[DFT (r2SCAN)] Sc3O4 (space group #63): net moment = 0.00 μB/formula unit
[PBEsol+SOC] VS2 (space group #42) (remark: other calculations of this phase find no net moment): total magnetic moment per formula unit = 0.74 μB
[r2SCAN+rVV10] NiSnTe3 (space group P-1): total magnetic moment per formula unit = 0.00 μB
[DFT (r2SCAN)] Ti2SBr2 (space group #12): total spin moment per formula unit = 0.00 μB
[DFT (PBEsol)] L11 NiCu (space group #166): total magnetic moment = 0.20 μB per formula unit
[DFT (r2SCAN)] NaMn2NS (space group #99): magnetic moment = 0.00 μB per formula unit
[DFT (r2SCAN)] Rb2ZnGaAs2Br (space group I-4m2): total magnetic moment = 0.00 μB per formula unit
[DFT (LDA)] CoPt2Pd2 (space group #139): magnetic moment = 2.81 μB per formula unit